Simulation summary

crystal; space group; system; method; result
Ni2Mn3O8; C2/m; -; r2SCAN+U; "zz component of the Ni electric-field-gradient tensor in its principal axis system 4.03 ×10²¹ V/m²; (Vxx − Vyy)/Vzz at the Ni site 0.11; magnitude of the Ni quadrupole coupling constant 15.8 MHz; highest nuclear quadrupole resonance frequency of nickel 7.90 MHz"
Na2Li2NiF6; P-31m; -; r2SCAN+U; "spin splitting between the valence band edges 0.13 eV; onset of opposite-spin states above the bottom of the conduction band 0.81 eV"
tetragonal Al4InAs4Sb; No. 119; -; GGA-PBEsol; "transverse sound velocity vt of the polycrystalline aggregate 2.815 km/s; ΘD (elastic) 319.1 K"
orthorhombic Mg2BO3F; No. 62; at 600 K; r²SCAN; "phonon frequency below which 50% of the heat is carried 114 cm-1; phonon frequency below which 90% of the heat is carried 305 cm-1"
orthorhombic V12Ge3As; No. 47; -; r²SCAN; "first-neighbor distance r(V–V) 2.35 Å; distance between the nearest vanadium and arsenic atoms 2.63 Å; distance between the nearest vanadium and germanium atoms 2.64 Å"
Ti(IO3)2F2; P21; -; r2SCAN+rVV10; "number of 3d electrons per titanium atom in filled states 1.9; Ti 3d-band center vs. VBM (occupied states) -3.69 eV; number of 5p electrons per iodine atom in filled states 2.2; I 5p-band center vs. VBM (occupied states) -5.01 eV; number of 2p electrons per oxygen atom in filled states 4.9; O 2p-band center vs. VBM (occupied states) -2.23 eV"
ZnIn6P5As2; C2; middle pair; GFN1-xTB (tight binding); pair association energy (negative favors association) 0.340 eV
orthorhombic TaCa2NO3; No. 63; on the lattice of Sr2TaNO3; HSE; min. optical phonon freq. at Γ (imag. as negative) -160.5 cm-1